First-principles data

compound  space group  case  theory  remark  result
Sc₆Ru₇Al₁₆  Fm-3m, No. 225  -  DFT-r2SCAN  -  elastic tensor component C11 211 GPa; elastic tensor component C12 105 GPa; elastic tensor component C44 97.6 GPa
LiErO₂  P2₁/c, No. 14  calculated at 300 K  DFT-r2SCAN  -  percentage ratio of third-order to harmonic forces under classical thermal sampling 17; four-phonon share of heat-carrying phonon scattering in per cent 5; percentage of κ_lat carried by phonon coherences 8
RbK2NaBr4  P2/m  +3% biaxial strain in the (001) plane  r2SCAN+D3(BJ)-ATM  -  elastic strain energy 4.176 meV atom⁻¹; mean in-plane stress (negative in compression) 0.629 GPa
Ca₂NiSi₃  Fmmm, No. 69  -  DFT-r2SCAN  -  principal EFG component V_zz at the Ni site 4.08 ×10²¹ V/m²; electric field gradient asymmetry η at the nickel nucleus 0.21; magnitude of e²qQ/h at the Ni site 16.0 MHz; highest ν_NQR(Ni) 8.05 MHz
FeV2O5  Cmcm  -  DFT-HSE06  -  theoretical VBM–CBM gap 1.39 eV
Bi₂MnS₄  C2/m, No. 12  -  DFT-HSE06  -  ε_inf 9.26; n 3.04; double refraction 0.368; normal-incidence reflectivity from ε_∞ 0.255; high-frequency polarizability α_∞ 29.4 Å³ per formula unit
Ba4Y2Cu6O13  Pmmm  -  DFT-r2SCAN  without LO-TO splitting  top zone-centre optical mode 663 cm-1
RaCoTeO6  C2  -  r2SCAN+U  -  net magnetization 0.00 Bohr magnetons per atom
LaSF  R-3m  -  DFT-r2SCAN  -  static dielectric constant ε_0 14.2
FeCuAl  P4/nmm, No. 129  uudd state  DFT-PBEsol  -  average nearest-neighbor distance 2.473 Å
MgCdTe2  Pmn21  interstitial Te  r2SCAN+rVV10 with HSE06 band edges  further charges may be stable  zero-phonon line for electron capture in charge state +1 2.09 eV; relaxation energy for electron capture in charge state +1 0.24 eV; mean phonon energy of the q → q − 1 electron-capture transition with q = +1 22 meV; lower limit of the Huang-Rhys parameter for electron capture at q = +1 11.0; classical energy barrier to non-radiative electron capture by the defect in charge state +1 3.56 eV; emission peak energy for radiative electron capture in charge state +1 1.85 eV
SrAl₂(PO₄)₂F₂  P2₁2₁2₁, No. 19  p-type conduction  HSE06 with spin–orbit coupling  The holes are so heavy that they may hop rather than move in bands, which the calculation assumes  maximum PF/τ at 300 K 6.2 ×10¹⁰ W/(m K² s); maximum PF/τ at 600 K 9.8 ×10¹⁰ W/(m K² s); maximum PF/τ at 900 K 10 ×10¹⁰ W/(m K² s)
LaCdPTe  R-3m, No. 166  -  DFT-HSE06  -  theoretical min. direct gap 1.015 eV
CdSe  Fm-3m, No. 225  -  r2SCAN with spin–orbit coupling  The undoped crystal's own electrons and holes change the coefficient by 10 μV/K or more up to 10²⁰ per cm³ at 300 K, up to 10²¹ at 600 K and up to 10²¹ at 900 K, and the second set's often at heavier doping and lower temperature too. Those values hang on the overlap, and on giving electrons and holes the same relaxation time. r2SCAN can close a real gap. HSE06 gives these bands a gap of 0.27 eV  Seebeck coefficient at zero doping and T = 300 K 25 uV/K; Seebeck coefficient at zero doping and T = 600 K 22 uV/K; Seebeck coefficient at zero doping and T = 900 K 17 uV/K
MnOsSb₂O₆  P2₁/c, No. 14  -  r2SCAN+U shifted to the HSE06 gap  -  theoretical absorption onset relative to the band gap 0.24 eV; E_onset (direct absorption, α = 10/μm) 1.82 eV; direct-transition absorption coefficient α(589 nm) 5.1 per μm; theoretical maximum power conversion efficiency of a 0.5 μm thick solar cell from direct absorption 24.5 %
C₁₆H₁₃N₃O₃  R3, No. 146  -  DFT-HSE06  -  theoretical VBM–CBM gap 3.81 eV
Y2MnC4  Ibam  -  DFT-r2SCAN  -  average volume per atom 13.3 Å^3/atom
Zr₆IrGe₂  P-62m, No. 189  -  DFT-r2SCAN  -  shear modulus μ 56.2 GPa; Young's modulus (Y) 147 GPa; Poisson ratio (ν) 0.31; mass per unit volume 8.06 g/cm^3; inverse volume compressibility 128 GPa; universal elastic anisotropy (A_U) 0.46
MgPt₂Ag  I4/mmm, No. 139  -  DFT-r2SCAN  -  abs. cross section per particle volume (small sphere in water, 400–700 nm) 21 μm²/μm³; abs. cross section per particle volume (small sphere in water, 700–1350 nm) 4.8 μm²/μm³
Ti₄C₃N  R-3m, No. 166  -  DFT-r2SCAN  -  bulk modulus K 271 GPa
LaZnPO  R-3m, No. 166  -1.5% strain applied along the [11-20] axis  r2SCAN+D3(BJ)  -  average volume per atom 18.1 Å^3/atom
Sc₂CuAuC  P4/mmm, No. 123  -  DFT-r2SCAN  -  ε″ (interband, 3 eV) 8.0; ε″ (interband, 5 eV) 6.8
SrLaAgSe₂S  Cmcm, No. 63  substitutional iron on the lanthanum site, in the growth limit that most favours this defect  r2SCAN+rVV10 with HSE06 band edges  -  charge-state +3 formation energy (E_F at the VB maximum) 1.24 eV; charge-state +2 formation energy (E_F at the VB maximum) 1.12 eV; charge-state +1 formation energy (E_F at the VB maximum) 0.99 eV; charge-state 0 formation energy (E_F at the VB maximum) 1.35 eV; charge-state -1 formation energy (E_F at the VB maximum) 2.52 eV; charge-state -2 formation energy (E_F at the VB maximum) 4.78 eV
Sc₄CPSe₂  P2/m, No. 10  -  DFT-r2SCAN  -  theoretical VBM–CBM gap 0.00 eV